Computed values

Ca₃Au (space group Cmcm, no. 63); r2SCAN; plasma frequency 3.68 eV; rms Fermi velocity 4.58 ×10⁵ m/s; resistivity times mean free path 17.9 ×10⁻¹⁶ Ω m²; lowest plasma frequency 3.21 eV; highest plasma frequency 4.08 eV; resistivity times mean free path along best axis 14.9 ×10⁻¹⁶ Ω m²
K₃USb₃Se₈ (space group R-3m, no. 166); r²SCAN+rVV10; sizes of spin moments (with spin-orbit coupling, U) 1.83 μB
hexagonal Ti(0001) on cubic HfO₂(110); r²SCAN+rVV10 (remark: this method failed a lab check: work of separation); work of separation 2.67 J/m²
Ir₂Sn₃ (space group C2/c, no. 15); r2SCAN; states at the Fermi level per eV per atom of its element (Ir 5d) 0.36; states at the Fermi level per eV per atom of its element (Sn 5s) 0.037; states at the Fermi level per eV per atom of its element (Sn 5p) 0.25